## ordered In0.5Ga0.5Se (P4/mmm)
MACE-MPA-0 (machine-learned potential) results
unit-cell volume (4 atoms): 96.21 Å³

## K3N (potassium nitride) (P4/mmm)
r²SCAN results
unit-cell volume (4 atoms): 177.0 Å³

## YBiGaSbO7 (Imma)
r²SCAN results
unit-cell volume: 546.9 Å³
number of formula units Z: 4

## LuCo4B (P6/mmm)
r²SCAN results
unit-cell volume (Z = 2): 143.5 Å³

## Ga2AlInP4 (Cm)
GFN1-xTB (tight binding) results
unit-cell volume (16 atoms): 377.2 Å³

## Cr2Pd3Pt3 (Fmmm)
PBEsol results
remark: not the ground state
unit-cell volume (32 atoms): 457.2 Å³
volume per atom: 14.29 Å³

## ordered CaGa1.5Al0.5 (Cm)
BEEF-vdW results
unit-cell volume (12 atoms): 265.2 Å³

## ScMn6Sn4Ge2 (P6/mmm)
r²SCAN results
unit-cell volume: 226.6 Å³
number of atoms in the cell: 13
volume per atom: 17.43 Å³